With the learned potential PET-MAD, at its own relaxed structure and not DFT's, we obtain for Al2Be3Pt (space group R-3m, #166) a V0 (MLIP-relaxed structure) of 11.33 Å³/atom, an E_f (MLIP energies, MLIP-relaxed geometries) of -0.405 eV atom⁻¹ and a formation energy with respect to competing phases, with relaxations and energies from the same ML interatomic potential of 77 meV per atom.